At the r2SCAN+rVV10 level, RbCmSe4 in P4/nbm shows a unit-cell volume (12 atoms) of 340.9 Å³. According to PET-MAD-S 1.6 (machine-learned potential), Zn2SSe in P-4m2 has a cell volume (4 atoms) of 84.51 Å³. At the r2SCANh level, PbMg28Cd2ZnO32 in I4/mmm, #139 shows a volume of the unit cell of 1261 Å³, a number of formula units Z of 2 and a volume per atom of 9.850 Å³. At the PBE+D3 level, β-silver telluride shows a unit cell volume of 264.6 Å³, a number of atoms in the cell of 12 and a volume per atom of 22.05 Å³. According to optPBE-vdW, MgScTa in P3m1, #156 has a unit cell volume (3 atoms) of 63.27 Å³. According to DFT (PBE), Cu2AsF in P-4m2, #115 has a conventional cell volume of 63.45 Å³, a number of formula units Z of 1 and a volume per atom of 15.86 Å³. At the hybrid DFT (HSE06) level, Y2PtGe in Amm2, #38 shows a cell volume (Z = 2) of 181.0 Å³ and a volume per atom of 22.63 Å³. At the BEEF-vdW level, SrCa3Pt4Ga2 in C2, #5 shows a volume of the conventional unit cell of 454.2 Å³ and a number of atoms in the cell of 20. At the EAM (force field) level, NiAl in P213 shows a volume of the conventional unit cell (8 atoms) of 114.0 Å³. According to DFT (LDA), Zr4Sb5P3 in Pm, #6 has a volume of the conventional unit cell of 249.2 Å³ and a number of formula units Z of 1. At the PBE0 level, BaSb2O6 in P-31m shows a cell volume V (9 atoms) of 141.8 Å³. According to DFT (PBEsol), Zn2SiO4 in I-42d has a unit cell volume (Z = 4) of 316.7 Å³. At the DFT (PBE) level, ScZr2 in I4/mmm, #139 shows a cell volume V of 140.8 Å³ and a number of formula units Z of 2. According to MACE-MPA-0 (machine-learned potential), SrBi2O6 in P-31m has a unit cell volume (Z = 1) of 151.5 Å³. According to r2SCAN+rVV10, Zr2FeNiSb2 in I-42d, #122 has a cell volume of 447.6 Å³ and a number of atoms in the cell of 24. According to DFT (PBE), δ-titanium hydride has a cell volume V (12 atoms) of 86.52 Å³.